DFT-r2SCAN run on KAgCdSe2 (space group P-1, triclinic), Li substitutional on Ag (site 2 of 2), 1/6 substitution (remark: doubtful: it includes the strain energy of another functional's geometry) finished: substitution energy E_sub = -1.5 eV
DFT-r2SCAN run on AgZn5C3 (space group P3, trigonal) finished: mass density = 6.49 g cm⁻³, signed distance to the hull of all other phases (positive above) = 33 meV per atom, E_coh = 3.66 eV per atom, density of states at the Fermi level = 0.14 per eV per atom
DFT-HSE06 run on amorphous Al–N (50 at.% Al and 50 at.% N), Ag in an interstitial position, arithmetic mean over sites (remark: this method missed its lab check in oxides; a learned potential made the glass; only 3 of 6 sites gave a value) finished: vertical trap level above the valence band edge for q = 0 → +1 = 1.54 eV, Ec − E_vert(0→+1) = 2.03 eV, vertical trap level above the valence band edge for q = 0 → -1 = 3.45 eV, Ec − E_vert(0→-1) = 0.12 eV, vertical trap level above the valence band edge for q = -1 → 0 = 1.59 eV, Ec − E_vert(-1→0) = 1.98 eV
r²SCAN+U run on YxCa1−xTiO3 (x = 0.125) (space group Pnma, orthorhombic), random solid solution finished: heat of mixing = -3.7 meV per atom, enthalpic interaction parameter = -0.171 eV per shared site, spin magnetisation per atom = 0.02 μB per atom, mass density = 4.21 g cm⁻³, (V − V_Vegard)/V_Vegard = -0.2 %
DFT-HSE06 run on K2Te3O7 (space group P-1, triclinic) finished: calculated Eg^dir = 4.26 eV
DFT-PBEsol run on ZrTi2PdSi4 (space group Pm), +0.8% biaxial strain in the (010) plane finished: DOS near EF (about ±0.2 eV) = 0.435 states/eV per atom, energy difference ΔE with respect to the unstrained lattice = 1.232 meV per atom, ⟨σ∥⟩ (tension positive) = 1.686 GPa
r²SCAN+U run on Na3TiP3O9N (space group P1, triclinic) finished: E above hull = 0.0 meV per atom, mass density = 2.82 g cm⁻³
DFT-r2SCAN run on Y4Ru3Ag (space group P4/mmm) finished: elastic stiffness constant C11 = 187 GPa, elastic stiffness constant C12 = 50.1 GPa, elastic stiffness constant C13 = 70.5 GPa, elastic stiffness constant C33 = 137 GPa, elastic stiffness constant C44 = 36.4 GPa, elastic stiffness constant C66 = 35.9 GPa
DFT-HSE06 run on Na4K2I5Cl (space group C2/m), +1.2% shear strain between [010] and [001] (remark: doubtful: the differences between the cells may be largely numerical noise or rounding) finished: calculated Eg^dir = 4.503 eV
DFT-r2SCAN run on RaHgAs2O7 (space group P-1, triclinic) finished: Hg 5d orbital occupancy per atom = 9.9, mercury 5d band centre (filled states only, valence band top at zero) = -4.79 eV, As 4s orbital occupancy per atom = 0.5, arsenic 4s band centre (filled states only, valence band top at zero) = -8.82 eV, As 4p orbital occupancy per atom = 1.2, arsenic 4p band centre (filled states only, valence band top at zero) = -4.91 eV
PET-OMAD-S+D3(BJ) (machine-learned potential) run on ZnCd3Te4 (space group R3m, rhombohedral) finished: isotropic shear modulus μ (Hill approximation) = 14.85 GPa, isotropic Young's modulus in the Voigt–Reuss–Hill (VRH) scheme = 40.27 GPa, c11 = 68.95 GPa, c12 = 34.96 GPa, c13 = 33.18 GPa, c33 = 79.15 GPa
r²SCAN+rVV10 with HSE06 band edges run on barium magnesium tungstate (110) (Fm-3m) on tin dioxide (100) (P4_2/mnm) finished: valence band step from SnO2 to Ba2MgWO6 = 0.0229 eV, conduction band step from SnO2 to Ba2MgWO6 = 1.46 eV
r²SCAN+rVV10 run on Rb3Ru2Br9 (space group P6_3/mmc, hexagonal) finished: E above hull = 0.0 meV per atom, E_coh = 3.21 eV per atom, mass density = 4.71 g cm⁻³
DFT-r2SCAN run on MnTi2Te4 (space group C2/m, monoclinic) finished: Mn spin moment magnitude (with SOC) = 4.30 μ_B, Ti spin moment magnitude (with SOC) = 0.74 μ_B, total spin moment (SOC included) = 2.87 μB per formula unit
DFT-PBEsol run on Y2IrAl3 (space group P63/mmc), La substituting for Y, 1 in 12 finished: DOS near EF (about ±0.4 eV) = 0.602 states/eV per atom
DFT-r2SCAN run on TaMoGeB2 (space group Pmmn, orthorhombic) finished: ΔHf = -0.4 eV per atom